Calculations on TlAlPAs (space group P3m1) with MACE-MPA-0 (machine-learned potential) yield a polycrystalline shear modulus in the Voigt-Reuss-Hill approximation of 23.01 GPa, a VRH Young's modulus of 61.65 GPa, an elastic constant C11 of 98.72 GPa, an elastic constant C12 of 50.19 GPa, an elastic constant C13 of 42.79 GPa and an elastic constant C33 of 106.9 GPa.